Calculated properties

Mg14ZnAl in Amm2 by DFT (r2SCAN) → Im ε_inter at ħω = 0.5 eV 158, Im ε_inter at ħω = 0.75 eV 129, Im ε_inter at ħω = 1 eV 77, Im ε_inter at ħω = 1.25 eV 51, Im ε_inter at ħω = 1.5 eV 28, Im ε_inter at ħω = 2 eV 10
Rh4NiIn5 in P4/mmm, (110) surface plane, slab thickness = 8.8 Å by DFT (r2SCAN) → surface energy 1.21 J m⁻²
Mn5CrO12 in C2/m by r²SCAN+U+rVV10 → centroid of the Mn-projected phonon DOS 335 1/cm, centroid of the Cr-projected phonon DOS 309 1/cm, centroid of the O-projected phonon DOS 494 1/cm
Sr2ZnSbAs in Cmc21 by r²SCAN+rVV10 → EFG Vzz (Zn) 11.5 ×10²¹ V/m², asymmetry parameter η of the Zn EFG tensor 0.19, magnitude of the Zn quadrupole coupling constant 34.1 MHz, maximum zinc nuclear quadrupole resonance (NQR) frequency 10.1 MHz, EFG Vzz (Sb) -9.91 ×10²¹ V/m², asymmetry parameter η of the Sb EFG tensor 0.71